Simulation summary

[r2SCAN+rVV10] Ga2NiSe4 (I4/m, no. 87): total magnetic moment per atom = 0.00 μ_B/atom
[DFT (PBE)] CoRh2Te4 (Fd-3m): total magnetic moment per atom = 0.10 μ_B/atom
[DFT (r2SCAN)] Ti4C2N (C2/m, no. 12): total magnetic moment per atom = 0.00 μ_B/atom
[DFT (r2SCAN)] NiSbAs (Cc, no. 9): total magnetic moment per atom = 0.00 μ_B/atom
[r2SCAN+U] Na2MnO3 (Fddd): total magnetic moment per atom = 0.00 μ_B/atom
[DFT (r2SCAN)] BeNa2SiO4 (I-4, no. 82): total magnetic moment per atom = 0.00 μ_B/atom
[DFT (r2SCAN)] OsK2Br6 (C2/m, no. 12): total magnetic moment per atom = 0.00 μ_B/atom
[DFT (r2SCAN)] Be2BrF3 (P21): total magnetic moment per atom = 0.00 μ_B/atom
[DFT (LDA)] Mn2Y3Se2 (R-3m, no. 166): total magnetic moment per atom = 0.00 μ_B/atom
[hybrid DFT (HSE06)] MgGeAs2 (I-42d, no. 122): total magnetic moment per atom = 0.00 μ_B/atom
[r2SCAN+rVV10] CdAg5TlSe4 (Cm, no. 8): total magnetic moment per atom = 0.00 μ_B/atom
[DFT (r2SCAN)] PbPd4Mg3 (Im-3m, no. 229): total magnetic moment per atom = 0.00 μ_B/atom
[DFT (r2SCAN)] BiRuZr6Se (P-6, no. 174): total magnetic moment per atom = 0.00 μ_B/atom
[r2SCAN+U] Cr5F13 (C2/m, no. 12): total magnetic moment per atom = 0.00 μ_B/atom
[DFT (r2SCAN)] Co3Mn3B2C (P-62m, no. 189): total magnetic moment per atom = 1.42 μ_B/atom
[DFT (r2SCAN)] Mn3Rh5Sb2 (R-3m): total magnetic moment per atom = 1.59 μ_B/atom
[r2SCAN+rVV10] KTl2CO3Cl (P6_3/mmc, no. 194): total magnetic moment per atom = 0.00 μ_B/atom
[r2SCAN+U] Ti2Ni2Cs4O9 (C2, no. 5): total magnetic moment per atom = 0.00 μ_B/atom
[r2SCAN+U] FeNiKF6 (Pmmm, no. 47): total magnetic moment per atom = 0.00 μ_B/atom
[DFT (r2SCAN)] Mn3CdS4 (Pmn2_1, no. 31) (remark: the magnetic order is undecided): total magnetic moment per atom = 0.00 μ_B/atom
[r2SCAN+rVV10] GaInS3 (R3m, no. 160): total magnetic moment per atom = 0.00 μ_B/atom
[r2SCAN+rVV10] WUBaO7 (Cmcm, no. 63): total magnetic moment per atom = 0.00 μ_B/atom
[DFT (r2SCAN)] VLi2NaO4 (Pc, no. 7): total magnetic moment per atom = 0.00 μ_B/atom
[rev-vdW-DF2] Tl2IBr (Fm-3m): total magnetic moment per atom = 0.00 μ_B/atom